r²SCAN gives CrCo2Ni [P4/mmm] a reflectivity at 450 nm of 69 %, a reflectivity at 550 nm of 70 %, a reflectivity at 633 nm of 67 % and a reflectivity at 650 nm of 66 %.
r²SCAN predicts that Fe2CoGe [F-43m] has a reflectivity at 450 nm of 49 %, a reflectivity at 550 nm of 60 %, a reflectivity at 633 nm of 61 % and a reflectivity at 650 nm of 63 %.
r²SCAN gives L12 Ni3Ge [Pm-3m, #221] a reflectivity at 450 nm of 60 %, a reflectivity at 550 nm of 68 %, a reflectivity at 633 nm of 72 % and a reflectivity at 650 nm of 72 %.
r²SCAN gives CoNi9Ga2 [P4/mmm, #123] a reflectivity at 450 nm of 64 %, a reflectivity at 550 nm of 67 %, a reflectivity at 633 nm of 68 % and a reflectivity at 650 nm of 69 %.
r²SCAN gives Sc4PtCu3 [P4/mmm, #123] a reflectivity at 450 nm of 26 %, a reflectivity at 550 nm of 38 %, a reflectivity at 633 nm of 51 % and a reflectivity at 650 nm of 53 %.
r²SCAN predicts that PdGaSb [P4_2/mmc, #131] has a reflectivity at 450 nm of 64 %, a reflectivity at 550 nm of 59 %, a reflectivity at 633 nm of 66 % and a reflectivity at 650 nm of 67 %.
r²SCAN predicts that BaAl2Si2 [Pnma] has a reflectivity at 450 nm of 55 %, a reflectivity at 550 nm of 54 %, a reflectivity at 633 nm of 51 % and a reflectivity at 650 nm of 50 %.
r²SCAN gives CaLaIrGe2 [C2/m, #12] a reflectivity at 450 nm of 44 %, a reflectivity at 550 nm of 45 %, a reflectivity at 633 nm of 45 % and a reflectivity at 650 nm of 45 %.
r²SCAN predicts that SrIr2In2 [P21/m] has a reflectivity at 450 nm of 53 %, a reflectivity at 550 nm of 60 %, a reflectivity at 633 nm of 62 % and a reflectivity at 650 nm of 63 %.
r²SCAN gives Ni5Cu2Zn5 [C2/m] a reflectivity at 450 nm of 50 %, a reflectivity at 550 nm of 54 %, a reflectivity at 633 nm of 60 % and a reflectivity at 650 nm of 61 %.
r²SCAN predicts that CoNi [I4_1/amd, #141] has a reflectivity at 450 nm of 65 %, a reflectivity at 550 nm of 64 %, a reflectivity at 633 nm of 64 % and a reflectivity at 650 nm of 65 %.
r²SCAN gives MoFeNi2 [I4/mmm, #139] a reflectivity at 450 nm of 62 %, a reflectivity at 550 nm of 60 %, a reflectivity at 633 nm of 59 % and a reflectivity at 650 nm of 59 %.